First-principles data

Formula	Symmetry	Method	Result
NaTlNpBr6	P-31c	r²SCAN+rVV10	effective density of states for holes at T = 300 K 2.8e+19 cm^-3; energy separation to the next valence band of the same spin 0.00 eV; magnitude of the VBM offset between spin channels 0.06 eV
Li2AgNp3S8	R3m	DFT (r2SCAN)	effective density of states for holes at T = 300 K 8.5e+19 cm^-3; energy separation to the next valence band of the same spin 0.00 eV; magnitude of the VBM offset between spin channels 0.49 eV
RaCo2(PO4)2	R-3	r²SCAN+U	effective density of states for holes at T = 300 K 6.8e+20 cm^-3; energy separation to the next valence band of the same spin 0.51 eV; magnitude of the VBM offset between spin channels 0.34 eV
K3Ra2AmO6	C2/m	DFT (r2SCAN)	effective density of states for holes at T = 300 K 4.8e+20 cm^-3; energy separation to the next valence band of the same spin 0.01 eV; magnitude of the VBM offset between spin channels 0.90 eV
C14H14Cl2CuN2O2	P-1	r²SCAN+rVV10	effective density of states for holes at T = 300 K 1e+21 cm^-3; energy separation to the next valence band of the same spin 0.43 eV; magnitude of the VBM offset between spin channels 0.04 eV
K4(O2)6Br	Im-3	DFT (r2SCAN)	effective density of states for holes at T = 300 K 2.8e+20 cm^-3; energy separation to the next valence band of the same spin 0.00 eV; magnitude of the VBM offset between spin channels 0.01 eV
CrVF6	R-3	r²SCAN+U	effective density of states for holes at T = 300 K 2.6e+21 cm^-3; energy separation to the next valence band of the same spin 0.00 eV
SrMoF6	R-3	r²SCAN+U	effective density of states for holes at T = 300 K 1.4e+21 cm^-3; energy separation to the next valence band of the same spin 0.00 eV
YScCr2O8	F222	r²SCAN+U	effective density of states for holes at T = 300 K 2e+20 cm^-3; energy separation to the next valence band of the same spin 0.02 eV; magnitude of the VBM offset between spin channels 2.07 eV
ZnInVCl6	C2	r²SCAN+U+rVV10	effective density of states for holes at T = 300 K 1.8e+19 cm^-3; energy separation to the next valence band of the same spin 0.74 eV; magnitude of the VBM offset between spin channels 0.02 eV
Mn2TeO6	Pbcm	r²SCAN+U	effective density of states for holes at T = 300 K 1.2e+20 cm^-3; energy separation to the next valence band of the same spin 0.00 eV; magnitude of the VBM offset between spin channels 1.12 eV
CoV3(PO4)4	P1	r²SCAN+U	effective density of states for holes at T = 300 K 3.3e+20 cm^-3; energy separation to the next valence band of the same spin 0.08 eV; magnitude of the VBM offset between spin channels 1.02 eV
Fe(AsF3)2(AsF6)2	P21/c	r²SCAN+U+rVV10	effective density of states for holes at T = 300 K 2.7e+21 cm^-3; energy separation to the next valence band of the same spin 0.00 eV; magnitude of the VBM offset between spin channels 1.85 eV
Cr2MoSiO6	P1	r²SCAN+U	effective density of states for holes at T = 300 K 4.8e+19 cm^-3; energy separation to the next valence band of the same spin 1.75 eV; magnitude of the VBM offset between spin channels 2.02 eV
RbHg2RuBr8	P-1	r²SCAN+rVV10	effective density of states for holes at T = 300 K 2.4e+20 cm^-3; energy separation to the next valence band of the same spin 0.25 eV; magnitude of the VBM offset between spin channels 0.26 eV
ZrVO4	I41/a	r²SCAN+U	effective density of states for holes at T = 300 K 6.5e+19 cm^-3; energy separation to the next valence band of the same spin 0.47 eV; magnitude of the VBM offset between spin channels 2.12 eV